Computed values

Crystal & Symmetry & Method & Result \\
\hline
Ag4HgGe2S7 & Cc & r2SCAN meta-GGA & elastic constant (C44) 14.1 GPa; elastic constant (C55) 17.3 GPa; elastic constant (C66) 11.8 GPa; elastic constant (C15) 7.1 GPa; elastic constant (C25) 1.3 GPa; elastic constant (C35) 5.8 GPa \\
As₂Se₅ & Fdd2 & r2SCAN+rVV10 & elastic constant (C11) 31.2 GPa; elastic constant (C12) 4.0 GPa; elastic constant (C13) 16.4 GPa; elastic constant (C22) 12.9 GPa; elastic constant (C23) 11.4 GPa; elastic constant (C33) 16.8 GPa \\
La2Ag3Zn & Pmm2 & r2SCAN meta-GGA & elastic constant (C44) 20.2 GPa; elastic constant (C55) 19.9 GPa; elastic constant (C66) 20.3 GPa \\
Y₆SbP₂S₃ & C2/m & r2SCAN meta-GGA & elastic constant (C46) -10.8 GPa \\
hafnium niobium iron silicide (HfNbFeSi₂) & C2/m & r2SCAN meta-GGA & elastic constant (C44) 114 GPa; elastic constant (C55) 118 GPa; elastic constant (C66) 124 GPa; elastic constant (C15) 3.1 GPa; elastic constant (C25) 3.4 GPa; elastic constant (C35) 12.3 GPa \\
K₂CeP₂O₈ & P2₁/c & r2SCAN meta-GGA & elastic constant (C44) 31.4 GPa; elastic constant (C55) 29.7 GPa; elastic constant (C66) 46.5 GPa; elastic constant (C15) 7.7 GPa; elastic constant (C25) 5.1 GPa; elastic constant (C35) -0.3 GPa \\
C₁₀H₁₂N₈S₂Zn & C2/c & r2SCAN+rVV10 & elastic constant (C11) 14.5 GPa; elastic constant (C12) 10.5 GPa; elastic constant (C13) 15.0 GPa; elastic constant (C22) 14.7 GPa; elastic constant (C23) 15.2 GPa; elastic constant (C33) 24.3 GPa \\
intermetallic Mg₅Ag & P-62m & r2SCAN meta-GGA & elastic constant (C11) 85.3 GPa; elastic constant (C12) 30.9 GPa; elastic constant (C13) 23.4 GPa; elastic constant (C33) 103 GPa; elastic constant (C44) 33.6 GPa \\
barium yttrium iron oxide (Ba₄Y₂Fe₂O₁₁) & Pmc2₁ & r2SCAN+U & elastic constant (C11) 211 GPa; elastic constant (C12) 66.5 GPa; elastic constant (C13) 67.2 GPa; elastic constant (C22) 152 GPa; elastic constant (C23) 54.1 GPa; elastic constant (C33) 183 GPa \\
intermetallic YScRhZn & F-43m & r2SCAN meta-GGA & elastic constant (C11) 141 GPa; elastic constant (C12) 77.4 GPa; elastic constant (C44) 24.5 GPa \\
La₅Te₅S₂ & C2/m & r2SCAN+rVV10 & elastic constant (C11) 83.1 GPa; elastic constant (C12) 46.1 GPa; elastic constant (C13) 40.2 GPa; elastic constant (C22) 90.3 GPa; elastic constant (C23) 34.6 GPa; elastic constant (C33) 85.8 GPa \\
intermetallic CePdSn & Pnma & r2SCAN meta-GGA & elastic constant (C44) 34.9 GPa; elastic constant (C55) 31.7 GPa; elastic constant (C66) 33.1 GPa \\
rubidium strontium cerium oxide (Rb₂SrCeO₄) & P2/m & r2SCAN meta-GGA & elastic constant (C44) 28.9 GPa; elastic constant (C55) 23.1 GPa; elastic constant (C66) 48.0 GPa; elastic constant (C15) -0.4 GPa; elastic constant (C25) 4.4 GPa; elastic constant (C35) -1.0 GPa \\
hafnium copper silicide (HfCu₃Si₂) & C2/m & r2SCAN meta-GGA & elastic constant (C11) 212 GPa; elastic constant (C12) 122 GPa; elastic constant (C13) 133 GPa; elastic constant (C22) 228 GPa; elastic constant (C23) 106 GPa; elastic constant (C33) 216 GPa \\
intermetallic LaMg₁₅ & P-6m2 & r2SCAN meta-GGA & elastic constant (C11) 48.1 GPa; elastic constant (C12) 39.7 GPa; elastic constant (C13) 18.6 GPa; elastic constant (C33) 79.9 GPa; elastic constant (C44) 21.7 GPa \\
magnesium iron tungsten oxide (Mg₂FeWO₆) & P2₁/c & r2SCAN+U & elastic constant (C46) 5.0 GPa \\